First-principles data

Q: What does r2SCAN+D3(BJ) give for F (Fmmm, no. 69) (P = 2 GPa) (remark: without LO-TO splitting)?
A: The top zone-centre optical mode is 1031 cm-1.

Q: What does r²SCAN give for BPd8 (Fm-3m, no. 225) (NM calculation)?
A: The ΔEf is -0.13 eV per atom.

Task: estimate the r²SCAN result for Al2Ge2Sc (P-3m1, no. 164).
Answer: volume per atom 19.2 Å^3/atom

Q: What does r²SCAN give for O4SbSc (P21212, no. 18)?
A: The modulus of elasticity in shear is 84 GPa and the Young's modulus of elasticity is 220 GPa.

Q: What does r²SCAN give for the (101) surface of BPt3Y (P4mm, no. 99) (outermost layer half a plane of YPt, subsurface B and, on the other side, outermost layer half a plane of YPt, subsurface Pt)?
A: The average surface formation energy is 1.85 J/m² and the average isotropic surface stress (positive = tensile) is 2.1 N/m.

Q: What does r²SCAN give for MgO9Rh2Sr3 (P-3m1, no. 164)?
A: The ħω_p is 1.70 eV, the root-mean-square Fermi velocity is 2.59 ×10⁵ m/s, the ρ0λ product is 44.8 ×10⁻¹⁶ Ω m², the smallest principal plasma frequency is 0.10 eV, the plasma frequency along the direction where it is highest is 2.08 eV and the product of resistivity and electron mean free path along the most favourable axis is 29.9 ×10⁻¹⁶ Ω m².

Q: What does r²SCAN give for MnNa2Rh2Se6 (C2/m, no. 12)?
A: The me* is 2.10 m_e.

Q: What does r2SCAN+rVV10 give for NH4W(N2H5)S4 (Pnma)?
A: The ΔEf is -0.38 eV per atom.

Task: estimate the r²SCAN result for Al3Y3Zn2 (Cmcm, no. 63).
Answer: magnetic moment 0.10 Bohr magnetons per atom

Task: estimate the r2SCAN+rVV10 result for Mn2Se3 (R-3m).
Answer: R at λ = 450 nm 28 %, R at λ = 550 nm 36 %, R at λ = 633 nm 44 % and R at λ = 650 nm 44 %

Q: What does r²SCAN give for FeMgPt2 (P4/mmm, no. 123)?
A: The Fe-3d N(EF) per eV per Fe atom is 0.50 and the Pt-5d N(EF) per eV per Pt atom is 0.12.

Q: What does r2SCAN+U give for CdCuO4V (Cmcm, no. 63)?
A: The compression modulus is 118 GPa.

Q: What does r2SCAN+rVV10 give for K5S6V2 (C2/c, no. 15)?
A: The convex hull distance ΔE_hull is 7 meV per atom, the cohesive energy per atom is 3.90 eV per atom and the mass density is 2.17 g/cc.

Q: What does r2SCAN + spin-orbit coupling give for Cu2SSe2Si (Cmc21, no. 36) (remark: The undoped crystal's own electrons and holes change the coefficient by 10 μV/K or more up to 10¹⁸ per cm³ at 900 K, and the second set's often at heavier doping and lower temperature too. Those values hang on the gap, and on giving electrons and holes the same relaxation time. r2SCAN usually makes a gap too narrow. HSE06 gives these bands a gap of 1.87 eV)?
A: The intrinsic Seebeck coefficient along the a axis at 600 K is 13 μV/K, the intrinsic Seebeck coefficient along the a axis at 900 K is 29 μV/K, the intrinsic Seebeck coefficient along the b axis at 600 K is -283 μV/K, the intrinsic Seebeck coefficient along the b axis at 900 K is -152 μV/K, the c-axis Seebeck coefficient αc (undoped, T = 600 K) is -579 μV/K and the c-axis Seebeck coefficient αc (undoped, T = 900 K) is -337 μV/K.

Task: estimate the PBE0 result for Al on Si's site next to Y on Hf's site in HfSiO4 (I41/amd).
Answer: binding energy (Al_Si^{×} + Y_Hf′ → (Al_Si–Y_Hf)′, > 0 is attractive) 0.13 eV and binding energy (Al_Si′ + Y_Hf′ → (Al_Si–Y_Hf)′′, > 0 is attractive) -0.46 eV

Task: estimate the r²SCAN result for CaMg9Zn3 (C2/m, no. 12).
Answer: Ca-3d N(EF) per eV per Ca atom 0.80 and Zn-3d N(EF) per eV per Zn atom 0.005

Q: What does r²SCAN give for the neutral aluminum self-interstitial (Al_i) in AlCuGe (F-43m, no. 216) (supercell of 24 atoms)?
A: The maximum atomic displacement in the host lattice is 0.132 angstrom.

Q: What does r²SCAN give for InTi6V (R-3m, no. 166)?
A: The computed energy gap is 0.00 eV.

Task: estimate the r²SCAN result for SrZrWO6 (P-31c).
Answer: frequency of the highest polar LO mode 731 cm-1

Q: What does r²SCAN give for ordered SnHg3Se3Te0.5S0.5 (Imm2, no. 44)?
A: The volume per atom is 24.7 Å^3/atom.

Q: What does HSE give for the phosphorus–phosphorus complex (PGe–PGe) in diamond-cubic Ge (Fd-3m, no. 227) (remark: shallow levels aren't counted)?
A: The q_max (most positive stable charge) is 2 e and the min. stable charge state is 0 e.

Q: What does HSE give for Ba2O3Ru (Immm, no. 71)?
A: The computed energy gap is 1.25 eV.

Task: estimate the r2SCAN+rVV10 result for Al–O–N glass (44.8 at.% Al, 31.5 at.% O and 23.8 at.% N) (remark: a learned potential made the glass).
Answer: average Born dynamical charge of aluminum 2.66 e, average Born dynamical charge of nitrogen -2.31 e and average Born dynamical charge of oxygen -2.03 e

Task: estimate the r2SCAN+SOC result for antimony replacing vanadium (Sb_V) (12-fold site) in Se4V5 (I4/m, no. 87) (sublattice concentration 1/15) (remark: doubtful: it includes the strain energy of another functional's geometry).
Answer: substitutional energy 3.34 eV

Q: What does GGA-PBEsol give for InSb2Te (P-1) (-0.5% biaxial strain in the (010) plane) (remark: without LO-TO splitting)?
A: The top zone-centre optical mode is 154 cm-1.

Task: estimate the r²SCAN result for Cs2Te3 (Cmc21).
Answer: computed energy gap 0.77 eV

Task: estimate the GGA-PBEsol result for CdMgO3Zn (P-3m1, no. 164) (uniaxial strain ∥ [0001]: -2%).
Answer: E_strain 2.933 meV per atom and tension-positive uniaxial stress -4.364 GPa

Task: estimate the PBEsol+DMFT at 600 K with a fixed double counting, paramagnetic result for H12Rh6Y (R-3, no. 148).
Answer: DMFT gap in the paramagnetic phase 0.0 eV, m*/m_DFT from DMFT 1.20, DMFT Sommerfeld coefficient per mole of formula units 9.0 mJ/(mol K²), largest DMFT instantaneous local moment m_inst along the spin quantisation axis 1.16 μB and maximum single-axis long-lived local moment of the paramagnetic phase from DMFT 0.10 μB

Q: What does r2SCAN+rVV10 give for Ba4CuIr2Zn (P-6m2, no. 187) (remark: metallic, and in good metals electrons carry most of the heat)?
A: The Pugh ratio (K/G) is 3.75, the longitudinal wave speed cL is 2.27 km s⁻¹, the transverse acoustic velocity is 1.01 km s⁻¹, the mean sound velocity vm is 1.14 km s⁻¹, the T_Debye is 103 K and the minimum lattice thermal conductivity is 0.22 W/m-K.

Task: estimate the HSE result for ordered Mo2CSi0.5Ge0.5 (P-6m2, no. 187).
Answer: computed energy gap 0.00 eV

Q: What does HSE06 + spin-orbit coupling give for free holes in AgSnY (P63mc, no. 186)?
A: The Seebeck coefficient at 600 K and a carrier concentration of 1e+18 cm⁻³ is -23 μV/K, the Seebeck coefficient at 600 K and a carrier concentration of 1e+19 cm⁻³ is -23 μV/K, the Seebeck coefficient at 600 K and a carrier concentration of 1e+20 cm⁻³ is -21 μV/K and the Seebeck coefficient at 600 K and a carrier concentration of 1e+21 cm⁻³ is 21 μV/K.

Task: estimate the GGA-PBEsol result for AuCu3Li2 (P4/mmm, no. 123).
Answer: lowest zone-center optical phonon frequency (negative if imaginary) 94.48 cm-1